Simulation summary

With HSE06, we obtain for Sn2Te3 (#1) (biaxially strained by +0.5% in the (001) plane) an atomic volume of 33.9 Å3/atom.